First-principles data

Crystal & Symmetry & Theory & Result \\
\hline
TlCeCdBr6 & P-31c & r2SCAN+U & μ_Ce 1.01 μ_B \\
AgMn4Se8 & F-43m & r²SCAN & μ_Ag -0.08 μ_B; μ_Mn 3.55 μ_B \\
LaCoHf2N4 & Cmcm, orthorhombic & r²SCAN & μ_Co 1.69 μ_B \\
Mn2Fe5AlB2 & P4/mbm, tetragonal & r²SCAN & μ_Mn 3.57 μ_B \\
Eu(OH)F & C2/m & r²SCAN & μ_Eu 6.70 μ_B \\
TiNbPdZn & P4mm, tetragonal & r²SCAN & μ_Ti 0.46 μ_B \\
MnSe2I12 & C2/m & r2SCAN+U+rVV10 & μ_Mn 4.48 μ_B \\
LaW9O28 & P6mm, hexagonal & r2SCAN+U & μ_La -0.05 μ_B \\
VMnGa & P63/mmc, hexagonal & r²SCAN & μ_V -1.69 μ_B; μ_Mn 3.46 μ_B \\
C10H16N6NiO6 & P21/c, monoclinic & r2SCAN+rVV10 & μ_Ni 1.60 μ_B \\
Ni13Rh2 & P-1, triclinic & r²SCAN & μ_Rh 0.79 μ_B \\
TlCuRuCl6 & P21 & r2SCAN+rVV10 & μ_Cu 0.47 μ_B; μ_Ru 0.83 μ_B \\